r²SCAN+U gives HoFe3(BO3)4 (R32) a conventional cell volume (hexagonal axes, Z = 3) of 596.4 Å³.
r2SCAN predicts that Mo10U5B24 (Pmmn) has a volume of the conventional unit cell (78 atoms) of 819.0 Å³.
r2SCAN gives Zr2GdN3 (P-3m1) a unit-cell volume (6 atoms) of 77.76 Å³ and a volume per atom of 12.96 Å³.
rVV10 predicts that YOI (Pmmn) has a unit cell volume of 162.5 Å³ and a number of atoms in the cell of 6.